Computed values

[r2SCAN+D3(BJ)] trigonal GaAl3P3As (space group P3m1, #156) (remark: without LO-TO splitting): ω_max(Γ) = 467 cm⁻¹
[r2SCAN] tetragonal Mn2FeGe (space group P4/mmm, #123): number of electrons in occupied 4p states per Ge atom = 3.4, barycentre of the filled part of the Ge 4p band referenced to the Fermi energy = -4.19 eV
[derived from Eliashberg theory (on r2SCAN's linear response, with PBEsol's spin-orbit correction)] monoclinic HgSn3SbP (space group P21/m, #11): J_d (clean limit) = 11.3 MA/cm²
[HSE06] orthorhombic CaInBr3 (space group Cmcm, #63): volume per atom = 33.8 Å³ per atom
[r2SCAN] MgCo4Si6 (space group I-42m): perceptual lightness L* = 71, colour parameter a* = 1, b* value = -2, colour coordinate C* (CIELAB) = 2
[r2SCAN+U+rVV10 shifted to the HSE06 gap] monoclinic MnInBrCl2 (space group P21/m, #11): direct absorption onset at α = 1 μm⁻¹ = 4.06 eV, computed E_onset − E_g = 0.32 eV, direct absorption onset at α = 10 μm⁻¹ = 4.20 eV, optical absorption coefficient for vertical transitions at a wavelength of 589 nm = 0.00 per μm, ideal solar cell efficiency for a 0.5 μm thick absorber with direct absorption only = 0.1 %
[PBEsol] tetragonal WNb2Al (space group P4/mmm, #123): computed VBM–CBM gap = 0.00 eV
[r2SCAN+rVV10] NiSbTe (space group P3m1): lowest zone-center optical phonon frequency (negative if imaginary) = 99.77 cm⁻¹
[r2SCAN with HSE06 band edges] calcite-type InBO3 (space group R-3c, #167), O vacancy defect (Vac_O): zero-phonon line (ZPL) for hole capture at q = 0 = 2.59 eV, relaxation energy for hole capture in charge state 0 = 1.45 eV, mean phonon energy of the q → q + 1 hole-capture transition with q = 0 = 62 meV, lower bound on the HR factor for hole capture at charge 0 = 23.3, classical barrier for nonradiative hole capture in charge state 0 = 0.22 eV, peak emission energy E_em for hole capture at charge 0 (if radiative) = 1.14 eV
[r2SCAN + SOC] monoclinic BaAuSe3 (space group P21/m, #11) (remark: The undoped crystal's own electrons and holes change the coefficient by 10 μV/K or more up to 10²¹ per cm³ at 300 K, up to 10²¹ at 600 K and up to 10²¹ at 900 K, and the second set's often at heavier doping and lower temperature too. Those values, of which some even have their sign reversed, hang on the overlap, and on giving electrons and holes the same relaxation time. r2SCAN can close a real gap. HSE06 gives these bands no gap): undoped Seebeck coefficient at 300 K = 0 uV/K, undoped Seebeck coefficient at 600 K = 1 uV/K, undoped Seebeck coefficient at 900 K = 1 uV/K
[r2SCAN] triclinic PtP2O7 (space group P-1, #2): energy above hull (E_hull) = 0.0 meV per atom, cohesive energy (E_coh) = 5.00 eV/atom, ρ = 4.96 g/cm^3, E_form (SOC) = -1.782 eV/atom [expt.: PtP2O7 (phase not stated): density 4.85 g/cm³]
[r2SCAN+rVV10] monoclinic KTlTeSe4 (space group Cm, #8): m_e* (18° from [101]) = 0.14 m0, electron mass 21° off the c-axis = 0.65 m0, effective electron mass in the b direction = 0.72 m0
[r2SCAN] trigonal HoH3: shortest Ho–H bond length = 2.11 angstrom, H–H nearest-neighbor distance = 2.11 angstrom
[PET-OMat-S (machine-learned potential)] rhombohedral Al5N2As3 (space group R3m, #160): ΔH_f = -0.45 eV/atom
[r2SCAN+U] orthorhombic Na2MnSi2O6 (space group Pnnm, #58): number of electrons in occupied 3d states per Mn atom = 5.2, Mn 3d-band center vs. VBM (occupied states) = -3.00 eV, number of electrons in occupied 3p states per Si atom = 0.9, Si 3p-band center vs. VBM (occupied states) = -6.33 eV, number of electrons in occupied 2p states per O atom = 5.2, O 2p-band center vs. VBM (occupied states) = -4.48 eV
[r2SCAN] cubic CdLaYAl (space group F-43m, #216), fixed MgLaYAl cell: average nearest-neighbor distance = 3.277 angstrom, mean distance d_avg of the 8 nearest atoms from the Cd site = 3.277 angstrom